Simulation summary

[r2SCAN] AlAu3Ba2Ga4 [P-4m2, No. 115]: nearest neighbours (Au–Ga) = 2.65 Å, nearest neighbours (Ga–Al) = 2.69 Å, nearest neighbours (Ba–Ga) = 3.47 Å